DFT results

Crystal; Symmetry; Case; Functional; Remark; Result; expt.
Li4BiGaO6; C2; -; DFT-HSE06; -; calculated band gap Eg 3.76 eV; -
RbPb2CeBr8; P2/m; -; r²SCAN+U shifted to the HSE06 gap; -; "static index of refraction (electronic only) 1.83; ion-clamped dielectric constant 3.34; index of refraction at 589 nm 1.87; long-wavelength refractive-index anisotropy 0.056; birefringence at a wavelength of 589 nm 0.061; Abbe number 28"; -
Li2Ca2IrO6; C2/m; -; DFT-r2SCAN; -; "electron effective mass for density of states calculations 13 m_e; effective density of states in the conduction band at 300 K 1.2e+21 cm⁻³; energy separation to the next conduction band of the same spin 0.02 eV; hole effective mass 12 m_e; m*_DOS,h 9.2 m_e; effective valence band density of states (300 K) 7e+20 cm⁻³"; -
Cs3H2I; P-3m1; -; r²SCAN+rVV10; -; "electron effective mass for density of states calculations 0.53 m_e; effective density of states in the conduction band at 300 K 9.6e+18 cm⁻³; spacing of the two lowest CBs 1.42 eV; hole effective mass 1.8 m_e; m*_DOS,h 3.8 m_e; effective valence band density of states (300 K) 1.8e+20 cm⁻³"; -
AgMg3Se4; Pm-3m; -; r²SCAN+rVV10; -; "width of the transparency window above the lowest plasmon 0.00 eV; width of the energy window where the principal components of Re ε differ in sign 0.00 eV; metric chroma (C*) 15; CIELAB lightness 37; a* (redness/greenness) 13; b* color value (+ yellow, − blue) -9"; -
Ge2TeS3; C2; -; DFT-PBEsol; -; cell volume per atom 26.2 Å³ per atom; -
Ba2RuH6; Fm-3m; at a temperature of 300 K; DFT-r2SCAN; -; cubic anharmonic force as a percentage of the harmonic force at classical thermal displacements 19; -
Li2NpTe3; C2/m; -; r²SCAN+rVV10; -; electron band mass 6.10 m_e; -
SrMgSn; Pnma; -; DFT-r2SCAN; -; "absorption cross section per unit volume of a small sphere in water from 400 to 700 nm 10 μm²/μm³; absorption cross section per unit volume of a small sphere in water from 700 to 1350 nm 1.3 μm²/μm³"; -
Ge5Te3; P2_1/m; -; r²SCAN+rVV10; -; ΔHf 0.01 eV per atom; -
silicon-I; -; substitutional nitrogen (N_Si); DFT-r2SCAN; -; "(0/+) thermodynamic transition level above the valence band edge 0.17 eV; (−/0) thermodynamic transition level above the valence band edge 0.68 eV"; Si (Fd-3m): defect level below the conduction band 0.045 eV (for N, donor, electrical)
alpha-alumina; R-3c; copper-nitrogen pair (Cu_i–N_O); DFT-HSE06; -; "net magnetic moment of the defect with charge +2 2 Bohr magnetons; net magnetic moment of the defect with charge +1 1 Bohr magnetons; net magnetic moment of the defect with charge 0 0 Bohr magnetons"; -
MgScZn4; Pmmm; -; DFT-r2SCAN; -; lowest Γ-point phonon frequency excluding acoustic modes (imaginary reported as negative) 81.69 1/cm; -
Ag2Ga2Se3S; C2; sulfur vacancy (V_S), defect formation energy minimized over growth conditions; r²SCAN with HSE06 band edges; -; "defect formation energy of the +2 charge state for EF at the valence band edge 0.34 eV; defect formation energy of the +1 charge state for EF at the valence band edge 1.80 eV; defect formation energy of the 0 charge state for EF at the valence band edge 1.38 eV; defect formation energy of the -1 charge state for EF at the valence band edge 2.82 eV; defect formation energy of the -2 charge state for EF at the valence band edge 4.54 eV"; -
CaSn4Te5; I4/mmm; free carriers (electrons); r²SCAN with spin–orbit coupling; The undoped crystal's own electrons and holes change the coefficient by 10 μV/K or more up to 10¹⁹ per cm³ at 600 K and up to 10²⁰ at 900 K, and the second set's often at heavier doping and lower temperature too. Those values, of which some even have their sign reversed, hang on the gap, and on giving electrons and holes the same relaxation time. r2SCAN usually makes a gap too narrow. HSE06 gives these bands a gap of 0.32 eV; "S at carrier concentration 1e+18 cm⁻³ and T = 600 K 27 μV/K; S at carrier concentration 1e+19 cm⁻³ and T = 600 K -240 μV/K; S at carrier concentration 1e+20 cm⁻³ and T = 600 K -166 μV/K; S at carrier concentration 1e+21 cm⁻³ and T = 600 K -97 μV/K"; -
YB; R-3m; start: r²SCAN; G₀W₀@r²SCAN; -; "Z(EF) from r2SCAN-based G0W0 0.66; G0W0 band narrowing at the Fermi level (r2SCAN starting point) 5 %; G0W0 occupied bandwidth (r2SCAN starting point) 10.68 eV"; -